Computed values

We ran Boltzmann equation in r2SCAN+U on Ta2V4O9 in P-1 (remark: without scattering by spins) and found that its κL,max/κL,min at room temperature from the r²SCAN+U phonon BTE is 1.34, its r2SCAN+U BTE phonon thermal conductivity κph in the direction of poorest heat conduction at room temperature is 10.38 W/m-K, its average lattice thermal conductivity at room temperature from the Boltzmann transport equation with r2SCAN+U is 11.82 W/m-K and its average lattice thermal conductivity at room temperature for a grain size of 50 nm (r2SCAN+U) is 5.1 W/m-K.